Simulation summary

[rev-vdW-DF2] ZnFeSe2 (P-4m2, No. 115) (remark: not the ground state): net moment per formula unit = 3.91 μB
[DFT-PBE] iron oxyfluoride (Pmn21, No. 31): net moment per formula unit = 0.00 μB
[DFT-r2SCAN] ZnSnTa2O8 (P2): net moment per formula unit = 0.00 μB
[r2SCAN+rVV10] FeP3N6 (P63mc): net moment per formula unit = 0.00 μB
[LDA+U] V2WMoTe8 (P-6m2, No. 187) (remark: another spin order may be lower): net moment per formula unit = 2.98 μB
[r2SCAN+rVV10] cadmium selenide (I432, No. 211): net moment per formula unit = 0.00 μB
[PBE+U] EuLa3Rh2Al14 (Imm2, No. 44) (remark: another spin order may be lower): net moment per formula unit = 7.10 μB
[DFT-r2SCAN] LaYC2As (P4/mmm, No. 123): net moment per formula unit = 0.00 μB
[DFT-r2SCAN] ReRuOsB6 (Pmn21, No. 31): net moment per formula unit = 0.00 μB
[DFT-r2SCAN] MnAu6Zn (Cmcm): net moment per formula unit = 0.00 μB
[DFT-r2SCAN] FeNiCuGe2 (Pmma, No. 51): net moment per formula unit = 0.00 μB
[r2SCAN+rVV10] TeSe (P1, No. 1): net moment per formula unit = 0.00 μB
[DFT-r2SCAN] VGe (P213, No. 198): net moment per formula unit = 0.00 μB
[DFT-PBEsol] CoNiBr4 (C2/m) (remark: another spin order may be lower): net moment per formula unit = 4.99 μB
[r2SCANh] Ba2SrBiP (P-6m2): net moment per formula unit = 0.00 μB
[DFT-PBEsol] Heusler Co2MnGa (Fm-3m, No. 225): net moment per formula unit = 4.08 μB
[HSEsol] K5NaS3 (Imm2, No. 44): net moment per formula unit = 0.00 μB
[DFT-PBE] LuPd2Ga (Fm-3m): net moment per formula unit = 0.00 μB
[DFT-HSE06] Ba2SrRuSe6 (I4/m): net moment per formula unit = 0.00 μB
[DFT-r2SCAN] Ca2SnO4 (Pbca): net moment per formula unit = 0.00 μB
[DFT-r2SCAN] cobalt phosphosulfide (P2/m, No. 10) (remark: the magnetic order is undecided): net moment per formula unit = 0.08 μB
[optB88-vdW] orthorhombic chrome carbide: net moment per formula unit = 0.00 μB
[r2SCAN+U] MnPtAsO6 (C2/c, No. 15): net moment per formula unit = 4.00 μB
[r2SCAN+rVV10] GaGe2Sb (I-42d, No. 122): net moment per formula unit = 0.00 μB